Simulation summary

* Ti3Pd [Pm-3n]: r2SCAN+SOC unit cell volume (8 atoms) 128.0 Å³
* MgHfPt2 [Cmcm]: r2SCAN meta-GGA unit cell volume (Z = 4) 276.8 Å³
* titanium niobium carbide Ti2Nb2C3 [R-3m, rhombohedral]: r2SCAN meta-GGA unit cell volume (hexagonal axes) 252.6 Å³, number of atoms in the cell 21, volume per atom 12.03 Å³
* Na2Ag2Cl3Br [P4/mmm]: AM05 unit cell volume (8 atoms) 178.3 Å³
* CoPdNi4 intermetallic [Cmmm, orthorhombic]: EAM (force field) unit cell volume 140.1 Å³, number of formula units Z 2
* Mg6AuAl2 [P-62m]: r2SCAN meta-GGA unit cell volume 179.6 Å³, number of formula units Z 1, volume per atom 19.96 Å³
* Al2CO [R-3m]: r2SCAN meta-GGA unit cell volume (hexagonal axes, Z = 6) 237.6 Å³
* AlCdSbTe [R3m, rhombohedral]: r2SCAN+rVV10 unit cell volume (hexagonal axes) 759.8 Å³, number of atoms in the cell 24
* hafnium zirconium nitride HfZr4N [C2/c, monoclinic]: GGA-PBEsol unit cell volume (Z = 4) 462.5 Å³, volume per atom 19.27 Å³
* iridium nickel germanide Ir4Ni2Ge3 [Amm2, orthorhombic]: PET-OMat-S (machine-learned potential) unit cell volume 251.2 Å³, number of formula units Z 2
* Ni4B3 [Pnma]: r2SCAN+D4 unit cell volume (28 atoms) 227.6 Å³
* GaB2Sb3 [P3m1, trigonal]: r2SCAN meta-GGA unit cell volume (6 atoms) 128.5 Å³
* NbTaLiCsO6 [R3m, rhombohedral]: SevenNet-l3i5+D3(BJ) (machine-learned potential) unit cell volume (hexagonal axes, 30 atoms) 410.8 Å³
* IrGa2 [Immm]: r2SCAN+SOC unit cell volume 85.77 Å³, number of atoms in the cell 6
* indium gold antimonide In3AuSb4 [P4/mmm, tetragonal]: GGA-PBEsol unit cell volume (8 atoms) 210.1 Å³
* Ta3Mn2 intermetallic [R-3m, rhombohedral]: DFT-LDA unit cell volume (hexagonal axes) 216.6 Å³, number of atoms in the cell 15